Calculated properties

Q: What does r²SCAN give for orthorhombic Mn3FeGeSb (Pmm2, orthorhombic)?
A: The unit cell volume is 98.58 Å³, the number of formula units Z is 1 and the volume per atom is 16.43 Å³.

Q: What does MACE-MPA-0 (machine-learned potential) give for hexagonal Ge (germanium) (P6_3/mmc, hexagonal)?
A: The conventional cell volume is 78.35 Å³, the number of atoms in the cell is 4 and the volume per atom is 19.59 Å³.

Q: What does HSE give for Mg2MnO3 (P2/c)?
A: The unit cell volume is 235.4 Å³, the number of atoms in the cell is 24 and the volume per atom is 9.810 Å³.

Q: What does LDA give for tetragonal SrCdAg5 (I-4m2, tetragonal)?
A: The volume of the conventional unit cell (Z = 2) is 273.1 Å³.

Q: What does HSE12s give for Ti3Ir2NiZnAl2 (Amm2)?
A: The unit-cell volume is 260.4 Å³ and the number of formula units Z is 2.

Task: estimate the MS-B86bl result for rhombohedral HgZnO2 (R3m, rhombohedral).
Answer: conventional cell volume (hexagonal axes) 355.9 Å³ and number of atoms in the cell 24

Task: estimate the GGA-PBEsol result for Sr2H2ClBr (P4mm).
Answer: unit cell volume (Z = 1) 119.7 Å³ and volume per atom 19.94 Å³

Task: estimate the MACE-MPA-0 (machine-learned potential) result for orthorhombic Ca2HfSnO6 (Pmm2, orthorhombic).
Answer: unit cell volume (10 atoms) 138.8 Å³